Computed values

NiAs-type LaI / r2SCAN+rVV10 / formation energy per atom: -1.17 eV per atom